Task: estimate the PBEsol result for In3Ga3P3Sb2As in Cm.
Answer: unit cell volume 620.1 Å³ and number of atoms in the cell 24

Q: What does r2SCAN give for Al1 Ca2 Ga1 O5 in P1?
A: The unit cell volume is 211.4 Å³ and the number of atoms in the cell is 18.

Q: What does PBEsol give for S1 Se1 V1 in Imma?
A: The volume of the unit cell (Z = 8) is 416.9 Å³.

Q: What does SCAN give for Pb2Zn2S3Se in P3m1?
A: The volume of the unit cell is 214.8 Å³ and the number of formula units Z is 1.

Task: estimate the PBEsol result for In7N2P4As in R3m.
Answer: unit-cell volume (hexagonal axes) 955.7 Å³ and number of atoms in the cell 42

Q: What does r2SCAN give for Au1 Ba2 In4 Pd3 in P4̄m2?
A: The unit-cell volume is 251.7 Å³, the number of formula units Z is 1 and the volume per atom is 25.17 Å³.

Task: estimate the PBE result for ZrGeO₄ (zirconium orthogermanate) in P2₁.
Answer: cell volume V 131.6 Å³ and number of formula units Z 2

Q: What does HSE06 give for Ni1 Ti2 Zr1 in P4/mmm?
A: The cell volume (4 atoms) is 66.05 Å³.

Task: estimate the SCAN result for ZrGe (zirconium monogermanide) in Fm3̄m.
Answer: unit cell volume (8 atoms) 160.2 Å³

Task: estimate the r2SCAN result for B1 C1 O6 V2 in P2/c.
Answer: volume of the unit cell 185.4 Å³ and number of atoms in the cell 20

Task: estimate the r2SCAN result for NbRu3C in Pm-3m.
Answer: unit-cell volume 65.45 Å³ and number of atoms in the cell 5

Task: estimate the r2SCAN+rVV10 result for Al1 Ga3 Sb4 in P4̄3m.
Answer: unit cell volume 229.1 Å³, number of formula units Z 1 and volume per atom 28.64 Å³

Task: estimate the PBEsol result for Ag3 Ni2 O6 Pt1 in C2/m.
Answer: volume of the conventional unit cell 286.4 Å³, number of atoms in the cell 24 and volume per atom 11.93 Å³

Q: What does SOGGA give for In2 N1 Zn6 in Fm3̄m?
A: The cell volume (Z = 4) is 549.3 Å³.

Q: What does r2SCAN give for N3 Sn1 in R3̄m?
A: The unit cell volume (hexagonal axes) is 261.7 Å³ and the number of atoms in the cell is 24.

Q: What does r2SCAN give for Au3 Ga4 Gd2 Ir1 in P4̄m2?
A: The unit-cell volume is 191.3 Å³ and the number of atoms in the cell is 10.

Q: What does PBEsol give for Ge2 Pt1 Ti1 in Pmc2₁?
A: The unit cell volume is 130.5 Å³ and the number of atoms in the cell is 8.

Q: What does PET-OMat-S+D3(BJ) (machine-learned potential) give for As1 Co2 S2 Sb1 in P2₁?
A: The conventional cell volume (Z = 2) is 180.3 Å³.

Q: What does PBEsol give for Cu1 F2 Na1 Pb2 S2 in P4̄m2?
A: The unit cell volume is 142.7 Å³, the number of formula units Z is 1 and the volume per atom is 17.84 Å³.

Q: What does r2SCAN+D4 give for P6S3 in C2/c?
A: The unit cell volume (36 atoms) is 907.6 Å³.

Q: What does PBE+D3(BJ) give for Bi2 Ca1 Mg2 in P3̄m1?
A: The conventional cell volume is 147.4 Å³ and the number of formula units Z is 1.

Q: What does r2SCAN give for Au1 Hf2 Pd6 in C2/m?
A: The volume of the conventional unit cell (Z = 2) is 290.0 Å³.

Task: estimate the HISS+SOC result for C1 N2 Ta6 in P3̄1m.
Answer: cell volume 119.1 Å³ and number of atoms in the cell 9

Q: What does r2SCAN give for Ca2ZrHfO6 in Fm-3m?
A: The conventional cell volume is 548.0 Å³ and the number of formula units Z is 4.